r2SCAN run on Ca4CoNi2C5 in No. 12 finished: quadrupole coupling size (Ni) = 34.3 MHz, highest NQR line (Ni) = 17.4 MHz
r2SCAN+rVV10 run on Rb2NaAcCl6 in No. 14 finished: quadrupole coupling size (Na) = 0.377 MHz, highest NQR line (Na) = 0.209 MHz, field gradient Vzz (Ac) = -2.44 ×10²¹ V/m², field gradient's asymmetry (Ac) = 0.57
r2SCAN+U+rVV10 run on CsRb2CoCl5 in No. 140 finished: quadrupole coupling size (Rb) = 12.4 MHz, highest NQR line (Rb) = 6.22 MHz, field gradient Vzz (Co) = -1.95 ×10²¹ V/m², field gradient's asymmetry (Co) = 0.00, quadrupole coupling size (Co) = 19.8 MHz, highest NQR line (Co) = 4.25 MHz
r2SCAN+rVV10 run on AlCrS3 in No. 36 finished: quadrupole coupling size (Cr) = 2.80 MHz, highest NQR line (Cr) = 1.45 MHz
r2SCAN run on K2CuAl3F12 in No. 166 finished: quadrupole coupling size (Cu) = 24.8 MHz, highest NQR line (Cu) = 12.4 MHz, field gradient Vzz (Al) = -2.53 ×10²¹ V/m², field gradient's asymmetry (Al) = 0.04, quadrupole coupling size (Al) = 8.96 MHz, highest NQR line (Al) = 2.69 MHz
r2SCAN+U run on Ba2MnF6 in No. 164 finished: quadrupole coupling size (Mn) = 22.6 MHz, highest NQR line (Mn) = 6.79 MHz, field gradient Vzz (F) = 2.54 ×10²¹ V/m², field gradient's asymmetry (F) = 0.87
r2SCAN run on V2NiPd in No. 123 finished: quadrupole coupling size (Ni) = 3.38 MHz, highest NQR line (Ni) = 1.69 MHz, field gradient Vzz (Pd) = 3.65 ×10²¹ V/m², field gradient's asymmetry (Pd) = 0.00, quadrupole coupling size (Pd) = 58.3 MHz, highest NQR line (Pd) = 17.5 MHz
r2SCAN+rVV10 run on CsEuS2 in No. 166 finished: quadrupole coupling size (S) = 2.59 MHz, highest NQR line (S) = 1.30 MHz
r2SCAN run on RuRh6Zn in No. 123 finished: quadrupole coupling size (Zn) = 2.98 MHz, highest NQR line (Zn) = 0.893 MHz
r2SCAN run on VCoAl5 in No. 123 finished: quadrupole coupling size (Co) = 27.5 MHz, highest NQR line (Co) = 5.88 MHz
r2SCAN run on Cu2ZnO4 in No. 141 finished: quadrupole coupling size (Zn) = 5.99 MHz, highest NQR line (Zn) = 1.80 MHz, field gradient Vzz (O) = -10.2 ×10²¹ V/m², field gradient's asymmetry (O) = 0.10, quadrupole coupling size (O) = 6.30 MHz, highest NQR line (O) = 1.89 MHz
r2SCAN run on CaNi2In3 in No. 63 finished: quadrupole coupling size (Ni) = 4.02 MHz, highest NQR line (Ni) = 2.01 MHz
r2SCAN+U run on Na2CuP4O12 in No. 15 finished: quadrupole coupling size (Cu) = 102 MHz, highest NQR line (Cu) = 51.2 MHz
r2SCAN run on Sc5Mg2RuIr2 in No. 127 finished: quadrupole coupling size (Ru) = 152 MHz, highest NQR line (Ru) = 45.5 MHz
r2SCAN run on HfZrNiSi2 in No. 12 finished: quadrupole coupling size (Zr) = 10.8 MHz, highest NQR line (Zr) = 3.18 MHz, field gradient Vzz (Ni) = 2.41 ×10²¹ V/m², field gradient's asymmetry (Ni) = 0.33, quadrupole coupling size (Ni) = 9.45 MHz, highest NQR line (Ni) = 4.81 MHz
r2SCAN run on tetragonal spinel LiZnNbO4 in No. 95 finished: quadrupole coupling size (Zn) = 2.51 MHz, highest NQR line (Zn) = 0.728 MHz, field gradient Vzz (Nb) = -3.10 ×10²¹ V/m², field gradient's asymmetry (Nb) = 0.79, quadrupole coupling size (Nb) = 24.0 MHz, highest NQR line (Nb) = 3.79 MHz
r2SCAN run on ScIr2Ga in No. 123 finished: quadrupole coupling size (Ga) = 9.34 MHz, highest NQR line (Ga) = 4.67 MHz
r2SCAN+U run on Sr2ZrVO6 in No. 2 finished: quadrupole coupling size (Zr) = 16.9 MHz, highest NQR line (Zr) = 5.00 MHz, field gradient Vzz (V) = 5.78 ×10²¹ V/m², field gradient's asymmetry (V) = 0.16, quadrupole coupling size (V) = 7.27 MHz, highest NQR line (V) = 1.55 MHz
r2SCAN+U run on K2NpTaO6 in No. 225 finished: quadrupole coupling size (Ta) = 61.9 MHz, highest NQR line (Ta) = 13.3 MHz, field gradient Vzz (O) = 2.32 ×10²¹ V/m², field gradient's asymmetry (O) = 0.32, quadrupole coupling size (O) = 1.44 MHz, highest NQR line (O) = 0.423 MHz
r2SCAN+U run on La3Co2ScO9 in P-3m1 finished: quadrupole coupling size (Sc) = 3.15 MHz, highest NQR line (Sc) = 0.674 MHz
r2SCAN run on Y2CoZn in No. 38 finished: quadrupole coupling size (Zn) = 17.3 MHz, highest NQR line (Zn) = 4.75 MHz
r2SCAN run on KNaO in No. 129 finished: quadrupole coupling size (Na) = 0.920 MHz, highest NQR line (Na) = 0.460 MHz, field gradient Vzz (O) = -0.25 ×10²¹ V/m², field gradient's asymmetry (O) = 0.00, quadrupole coupling size (O) = 0.154 MHz, highest NQR line (O) = 0.046 MHz
r2SCAN run on Pd8In2Bi in No. 123 finished: quadrupole coupling size (Bi) = 268 MHz, highest NQR line (Bi) = 44.7 MHz
r2SCAN run on La2Pd3AlSn4 in No. 115 finished: quadrupole coupling size (Al) = 4.95 MHz, highest NQR line (Al) = 1.49 MHz